Simulation summary

According to PET-OMat-S (machine-learned potential), PdNi2Ge4 (R-3m) has a volume of the unit cell (hexagonal axes) of 328.3 Å³ and a number of formula units Z of 3.

According to r2SCAN+SOC, K2NaZnF6 (Fm-3m, #225) has a volume of the unit cell of 562.0 Å³ and a number of formula units Z of 4.